| crystal | space group | method | remark | result |
|---|---|---|---|---|
| VCuAu2 | I-4m2 | DFT (PBEsol) | not the ground state | cell volume V (8 atoms) 119.2 Å³ |
| InBi | P63/mmc | r2SCAN meta-GGA | - | unit cell volume (4 atoms) 123.5 Å³ |
| W2CrNb2 | C2/m, no. 12 | r2SCAN meta-GGA | - | cell volume 317.8 Å³; number of atoms in the cell 20 |
| SnGe5C2 | P3m1 | vdW-DF | - | cell volume V 328.0 Å³; number of atoms in the cell 16; volume per atom 20.50 Å³ |